Computed values

With PBEsol, we obtain for Ta3MoC2 in P3m1 a unit cell volume of 79.57 Å³ and a number of atoms in the cell of 6.

Calculations on In₃Se₂ in R-3m with r2SCAN+rVV10 yield a unit cell volume (hexagonal axes) of 395.1 Å³, a number of formula units Z of 3 and a volume per atom of 26.34 Å³.

With r2SCAN+rVV10, we obtain for C₁₇H₁₂BrNO in P-1 a cell volume of 640.6 Å³ and a number of formula units Z of 2.

Calculations on InGa₃TeS₃ in P3m1 with MACE-MPA-0+D3(BJ) (machine-learned potential) yield a cell volume V of 202.0 Å³ and a number of formula units Z of 1.

Calculations on ZnGa₂GeO₆ in I4/m with MACE-MPA-0 (machine-learned potential) yield a unit cell volume of 225.6 Å³, a number of formula units Z of 2 and a volume per atom of 11.28 Å³.

Calculations on Ge₃C in P-4m2 with GFN1-xTB (tight binding) yield a unit cell volume (Z = 1) of 73.11 Å³.

Calculations on CrTiSe₄ in P2/m with r2SCAN+rVV10 yield a unit cell volume of 130.5 Å³, a number of formula units Z of 1 and a volume per atom of 21.75 Å³.

With PET-MAD-S 1.6 (machine-learned potential), we obtain for YAlN₂ in C2/m a unit cell volume of 296.9 Å³ and a number of formula units Z of 6.